DFT results

We ran PET-OMat-S (machine-learned potential) on Co2Ni3Cu2 in Cm and found that its conventional cell volume is 154.9 Å³ and its number of formula units Z is 2.
When LiMg<sub>6</sub>ScO<sub>8</sub> in P4/mmm is calculated with DFT (r2SCAN), the cell volume is 150.6 Å³ and the number of atoms in the cell is 16.
We ran DFT-PBEsol on CuO in P4<sub>2</sub>/mmc and found that its unit-cell volume is 42.80 Å³, its number of formula units Z is 2 and its volume per atom is 10.70 Å³.
We ran r2SCAN+rVV10 on PdTiS<sub>2</sub> in C2/m and found that its unit cell volume (48 atoms) is 793.9 Å³.
When SrSnTi2O6 in P4mm is calculated with DFT (r2SCAN), the unit cell volume is 123.7 Å³ and the number of formula units Z is 1.
When NiPt3Ge2Si2 in Pm is calculated with DFT-PBE, the unit cell volume is 123.0 Å³ and the number of atoms in the cell is 8.
We ran DFT (r2SCAN) on Sr5V6O18 in C2/m and found that its unit-cell volume (58 atoms) is 660.0 Å³.
When BaMgAg<sub>2</sub>In<sub>2</sub> in P-3m1 is calculated with PET-MAD-S 1.6 (machine-learned potential), the unit cell volume (Z = 1) is 158.1 Å³.
We ran HSE12s on Mo4WAl in C2/m and found that its conventional cell volume is 183.2 Å³ and its number of formula units Z is 2.
We ran PET-OMat-S (machine-learned potential) on CaPd<sub>2</sub>Sb in Pnma and found that its cell volume is 344.5 Å³, its number of formula units Z is 4 and its volume per atom is 21.53 Å³.
We ran DFT-PBEsol on GdYC<sub>4</sub> in Cmmm and found that its volume of the conventional unit cell (12 atoms) is 164.4 Å³.
When CoCu in P6<sub>3</sub>/mmc is calculated with hybrid DFT (HSE06), the volume of the conventional unit cell (Z = 2) is 47.05 Å³.
When LaYAl<sub>2</sub>O<sub>6</sub> in P3m1 is calculated with DFT-PBEsol, the unit cell volume (10 atoms) is 117.5 Å³ and the volume per atom is 11.75 Å³.
We ran DFT-PBEsol on Pb in Fm-3m and found that its unit cell volume is 119.7 Å³ and its number of atoms in the cell is 4.
We ran DFT-PBEsol on TiCoB3 in Cmcm and found that its volume of the unit cell is 161.2 Å³ and its number of atoms in the cell is 20.
We ran DFT-PBEsol on BaSiO3 in P212121 and found that its unit cell volume (20 atoms) is 315.7 Å³.